Calculated properties

DFT-r2SCAN run on AlGaO3 (R32) finished: energy above hull = 20 meV/atom, cohesive energy = 5.67 eV/atom, density = 5.30 g/cm³
r2SCAN+rVV10 run on Sc2TmTl3Se6 (C2/m) (remark: 4f levels left out) finished: energy above hull = 3 meV/atom, density = 7.08 g/cm³, formation energy with spin-orbit coupling = -1.470 eV/atom
DFT-r2SCAN run on OsNd2NaO6 (P2_1/c) (remark: 4f levels left out) finished: energy above hull = 0.0 meV/atom, density = 7.62 g/cm³, net moment without 4f moments = 0.00 μB per formula unit, formation energy with spin-orbit coupling = -2.594 eV/atom
r2SCAN+U+rVV10 run on CoPaI6 (P-31m) finished: energy above hull = 0.0 meV/atom, density = 5.69 g/cm³, formation energy with spin-orbit coupling = -0.831 eV/atom
r2SCAN+rVV10 run on InSr5S6 (C2/m) finished: energy above hull = 82 meV/atom, cohesive energy = 4.68 eV/atom, density = 3.88 g/cm³
DFT-r2SCAN run on FeAt3O9 (P6_3) finished: energy above hull = 7 meV/atom, density = 7.54 g/cm³, formation energy with spin-orbit coupling = -0.459 eV/atom
r2SCAN+U run on NaSrVF6 (P312) finished: energy above hull = 22 meV/atom, density = 3.42 g/cm³
r2SCAN+rVV10 run on HoDy2K3S6 (C2/m) (remark: 4f levels left out) finished: energy above hull = 0.0 meV/atom, density = 4.38 g/cm³
r2SCAN+rVV10 run on K4AmP2S8 (Ibam) finished: energy above hull = 28 meV/atom, cohesive energy = 3.77 eV/atom, density = 3.15 g/cm³, formation energy with spin-orbit coupling = -1.221 eV/atom
r2SCAN+U run on CaMnS2O8 (P-3m1) finished: energy above hull = 51 meV/atom, density = 3.05 g/cm³
r2SCAN+rVV10 run on C16H28N6O16U2 (P-1) finished: energy above hull = 290 meV/atom, cohesive energy = 4.71 eV/atom, density = 2.79 g/cm³, formation energy with spin-orbit coupling = -0.669 eV/atom
r2SCAN+rVV10 run on Rb2CuO2Cl4 (I4/mmm) finished: energy above hull = 24 meV/atom, cohesive energy = 3.17 eV/atom, density = 2.94 g/cm³
r2SCAN+rVV10 run on Ra(PF6)2 (P1) finished: energy above hull = 0.0 meV/atom, cohesive energy = 4.46 eV/atom, density = 4.14 g/cm³, formation energy with spin-orbit coupling = -3.164 eV/atom
r2SCAN+U run on Nb4FeMnO12 (P2_1) finished: energy above hull = 1 meV/atom, density = 5.32 g/cm³
r2SCAN+rVV10 run on ScYI6 (C2) finished: energy above hull = 7 meV/atom, cohesive energy = 3.68 eV/atom, density = 4.60 g/cm³, formation energy with spin-orbit coupling = -1.505 eV/atom
r2SCAN+rVV10 run on AcHBr2 (P6_3/mmc) finished: energy above hull = 0.0 meV/atom, cohesive energy = 4.13 eV/atom, density = 5.81 g/cm³, formation energy with spin-orbit coupling = -1.845 eV/atom
DFT-r2SCAN run on SnInRbF6 (P312) finished: energy above hull = 93 meV/atom, cohesive energy = 3.98 eV/atom, density = 3.93 g/cm³, formation energy with spin-orbit coupling = -2.672 eV/atom
r2SCAN+rVV10 run on YPbNaCl6 (P-31c) finished: energy above hull = 26 meV/atom, cohesive energy = 3.97 eV/atom, density = 3.49 g/cm³, formation energy with spin-orbit coupling = -2.106 eV/atom
r2SCAN+rVV10 run on VK2P2S7 (C2/m) finished: energy above hull = 0.0 meV/atom, cohesive energy = 3.88 eV/atom, density = 2.37 g/cm³
r2SCAN+U+rVV10 run on TiTlNa2Cl6 (P1) finished: energy above hull = 40 meV/atom, density = 3.28 g/cm³, formation energy with spin-orbit coupling = -1.785 eV/atom
DFT-r2SCAN run on Cs2MgF4 (I4/mmm) finished: energy above hull = 3 meV/atom, cohesive energy = 4.28 eV/atom, density = 4.72 g/cm³
r2SCAN+rVV10 run on HgFr2Cl2F2 (I4/mmm) finished: energy above hull = 0.0 meV/atom, density = 6.40 g/cm³, formation energy with spin-orbit coupling = -2.075 eV/atom
DFT-r2SCAN run on Gd2NF3 (Ibam) finished: energy above hull = 70 meV/atom, cohesive energy = 6.05 eV/atom, density = 6.90 g/cm³
DFT-r2SCAN run on AuZnCuO4 (Imma) finished: energy above hull = 98 meV/atom, cohesive energy = 3.55 eV/atom, density = 7.17 g/cm³, formation energy with spin-orbit coupling = -0.686 eV/atom